Calculated properties

Formula & Symmetry & Functional & Remark & Magnetic moment per formula unit [μB] \\
\hline
Ru$_{3}$NpY$_{2}$ & P4/mmm & r²SCAN & the magnetic order is undecided & 0.00 \\
AmSrLiTeO$_{6}$ & Pc & r²SCAN & - & 6.0 \\